First-principles data

Lu$_2$WO$_6$(001) deposited on cubic SrZrO$_3$(110) by r²SCAN+rVV10 with HSE06 band edges → VBO (Lu$_2$WO$_6$ relative to SrZrO$_3$) -0.49 eV, CBO (Lu$_2$WO$_6$ relative to SrZrO$_3$) -0.60 eV
Bi$_2$O$_3$(010) deposited on BaZnOS(110) by r²SCAN+rVV10 with HSE06 band edges → VBO (Bi$_2$O$_3$ relative to BaZnOS) -0.541 eV, CBO (Bi$_2$O$_3$ relative to BaZnOS) -0.859 eV
GaAs(100) deposited on monoclinic Al$_2$O$_3$(100) by r²SCAN+rVV10 with HSE06 band edges → VBO (GaAs relative to Al$_2$O$_3$) 4.02 eV, CBO (GaAs relative to Al$_2$O$_3$) -1.31 eV; vs lab value: the interface of GaAs with Al2O3: valence band offset = 3.67 eV (GaAs's edge is the higher, film, HR-XPS core-level), conduction band offset = 2.09 eV (Al2O3's edge is the higher, (100) face, ALD film on S-passivated n-GaAs, XPS and energy loss)
CaCrO$_4$(110) deposited on Cu$_2$O(111) by r²SCAN+rVV10 with HSE06 band edges → VBO (CaCrO$_4$ relative to Cu$_2$O) -2.45 eV, CBO (CaCrO$_4$ relative to Cu$_2$O) -0.843 eV
P-3m1 Mg3Sb2(0001) on P21/m Zn3Mo2O9(001) by r²SCAN+rVV10 with HSE06 band edges → VBO (Mg$_3$Sb$_2$ relative to Zn$_3$Mo$_2$O$_9$) 3.83 eV, CBO (Mg$_3$Sb$_2$ relative to Zn$_3$Mo$_2$O$_9$) -0.06 eV
cubic CuI(110) deposited on ZnSnAs$_2$(110) by r²SCAN+rVV10 with dielectric-dependent hybrid r²SCAN band edges (remark: not checked against measurements) → VBO (CuI relative to ZnSnAs$_2$) -0.54 eV, CBO (CuI relative to ZnSnAs$_2$) 1.77 eV
P-3m1 CaMg2As2(10-11) on Imma Zn2SnO4(001) [spinel (100)] by r²SCAN+rVV10 with HSE06 band edges → VBO (CaMg$_2$As$_2$ relative to Zn$_2$SnO$_4$) 2.40 eV, CBO (CaMg$_2$As$_2$ relative to Zn$_2$SnO$_4$) 1.43 eV
TiO$_2$(101) [I4$_1$/amd] deposited on K$_2$S$_3$(100) by r²SCAN+rVV10 with HSE06 band edges → VBO (TiO$_2$ relative to K$_2$S$_3$) -2.84 eV, CBO (TiO$_2$ relative to K$_2$S$_3$) -1.61 eV